Simulation summary

HSE06@PBE predicts that Ga2AlSb2As [C222_1] has a calculated minimum direct band gap of 1.011 eV.

r2SCAN gives SrIr2Zn5 [Immm] an unscreened Drude plasma frequency ħω_p of 4.55 eV, a minimum unscreened plasma energy over polarizations of 4.07 eV, a lowest plasmon frequency of 11.34 eV, a localized surface plasmon resonance quality factor −ε_1/ε_2 at 633 nm of 0.30, a solar absorptance at zero transmittance of 39 % and a visible light transmission (VLT) through a 10 nm film of 26 %.

PBEsol gives YPdAl5 [P4/mmm] a frequency of the lowest Γ-point optical mode (negative values denote imaginary frequencies) of 134.5 1/cm, a phonon contribution to the basal-plane electrical resistivity at 300 K of 9.950 uOhm cm, a phonon-limited resistivity along the c axis at 300 K of 22.99 uOhm cm, an electron-phonon coupling constant λ of 0.294 and an electronic MFP λ_e (T = 300 K) of 13.64 nm.

r2SCAN+rVV10 predicts that Tl3Ca2CeSe6 [C2/m] has a free-carrier plasma frequency of 1.70 eV, a square root of the mean-square Fermi velocity of 2.35 ×10⁵ m/s, a ρ_0 × λ of 44.2 ×10⁻¹⁶ Ω m², a ħω_p,min of 1.52 eV, an ω_p,max of 1.97 eV and a ρλ along the most favorable axis of 33.5 ×10⁻¹⁶ Ω m².

r2SCAN+U gives MgNiCoF6 [P-31c] (absolute temperature 300 K) a phonon frequency below which 50% of the heat is carried of 77 1/cm and a phonon frequency below which 90% of the heat is carried of 199 1/cm.

r2SCAN gives Hf2TaFe5B2 [P4/mbm] a Ta NQCC (absolute value) of 366 MHz, a position of the highest-frequency peak in the tantalum NQR spectrum of 78.5 MHz, a V_zz(B) of -0.13 ×10²¹ V/m², a (V_xx − V_yy)/V_zz at the B site of 0.83, a B NQCC (absolute value) of 0.128 MHz and a position of the highest-frequency peak in the boron NQR spectrum of 0.071 MHz.

r2SCAN gives Ti4ZnC2 [Cmcm] an interband contribution to ε_2 at 0.5 eV of 46, an interband contribution to ε_2 at 0.75 eV of 33, an interband contribution to ε_2 at 1 eV of 28, an interband contribution to ε_2 at 1.25 eV of 24, an interband contribution to ε_2 at 1.5 eV of 17 and an interband contribution to ε_2 at 2 eV of 16.

r2SCAN+U gives Mg3V2O5 [P2_1/m] a maximum magnetic moment on an individual atom of 2.16 μB, a magnetic polarization J of 0.00 T and an energy gain of the FM state over the most stable alternative spin configuration of -334 meV per magnetic atom.